## SrNiZnGe2 (F222)
GAM results
cell volume (20 atoms): 392.1 Å³
volume per atom: 19.61 Å³

## Ag$_6$InSb (P$\bar{6}$m2, no. 187)
DFT (r2SCAN) results
cell volume (8 atoms): 151.6 Å³

## Y$_6$P$_5$As (C2/m, no. 12)
DFT (r2SCAN) results
cell volume (Z = 2): 557.7 Å³

## Mo$_2$RuIrO$_8$ (P2/m, no. 10)
MACE-MPA-0 (machine-learned potential) results
remark: doubtful: it relaxed to a cell whose proportions differ from the given one's by over 8%
cell volume: 139.0 Å³
number of atoms in the cell: 12

## Ba$_4$Cu$_3$ReO$_{12}$ (R$\bar{3}$m, no. 166)
DFT (PBEsol) results
cell volume (hexagonal axes): 784.8 Å³
number of formula units Z: 3

## 4H-SiC
non-SCC DFTB (tight binding) results
cell volume (Z = 4): 84.37 Å³
volume per atom: 10.55 Å³

## In$_3$Al$_2$N$_4$As (Imm2, no. 44)
DFT (r2SCAN) results
cell volume (20 atoms): 308.2 Å³
volume per atom: 15.41 Å³

## Zr$_2$TaC$_2$N (P$\bar{3}$m1, no. 164)
DFT-LDA results
cell volume (Z = 1): 69.39 Å³

## VCu (Pm-3m)
DFT (r2SCAN) results
cell volume: 25.26 Å³
number of formula units Z: 1
volume per atom: 12.63 Å³

## BaSrMgS$_2$I$_2$ (I4mm, no. 107)
MS2 results
cell volume: 431.2 Å³
number of atoms in the cell: 14

## La$_4$SnSbTe$_2$ (P2/m, no. 10)
MACE-MPA-0 (machine-learned potential) results
cell volume (Z = 1): 281.0 Å³

## Mg$_2$ScNbO$_6$ (P4/mmm, no. 123)
DFT (PBEsol) results
cell volume (Z = 1): 124.3 Å³

## Ti$_2$Pt$_3$Ni$_3$ (Pmmm, no. 47)
EAM (force field) results
cell volume: 109.9 Å³
number of formula units Z: 1

## α-Al$_2$O$_3$
MACE-MPA-0 (machine-learned potential) results
cell volume (hexagonal axes): 262.1 Å³
number of atoms in the cell: 30

## SmZnPO (R$\bar{3}$m, no. 166)
DFT (r2SCAN) results
cell volume (hexagonal axes, 24 atoms): 412.8 Å³
volume per atom: 17.20 Å³

## K$_2$Ru(SO$_4$)$_2$·6H$_2$O (P2$_1$/c, no. 14)
DFT (r2SCAN) results
cell volume (Z = 2): 644.8 Å³
volume per atom: 10.40 Å³

## Co$_4$GeSi$_3$ (R3, no. 146)
PET-OMat-S (machine-learned potential) results
cell volume (hexagonal axes): 270.2 Å³
number of formula units Z: 3

## HfZrIr$_6$B (P4mm, no. 99)
SevenNet-0 (machine-learned potential) results
cell volume: 134.6 Å³
number of atoms in the cell: 9
volume per atom: 14.96 Å³

## CuAlSTe (I2$_1$2$_1$2$_1$, no. 24)
DFT-LDA results
cell volume: 346.7 Å³
number of formula units Z: 4

## eta-MgZn2 (P63/mmc)
PET-OMAD-S (machine-learned potential) results
cell volume: 190.2 Å³
number of formula units Z: 4

## MgCrMn$_2$B$_4$ (Pmmm, no. 47)
hybrid DFT (HSE06) results
cell volume (Z = 1): 70.52 Å³

## Sr$_6$PbO$_8$ (Fm$\bar{3}$m, no. 225)
DFT (r2SCAN) results
cell volume: 1063 Å³
number of formula units Z: 4

## ZrU$_3$S$_4$Se$_4$ (Pm, no. 6)
DFT (r2SCAN) results
cell volume (12 atoms): 258.8 Å³

## Co$_2$Al$_2$S$_5$ (Pmc2$_1$, no. 26)
r2SCAN+rVV10 results
cell volume (Z = 4): 680.4 Å³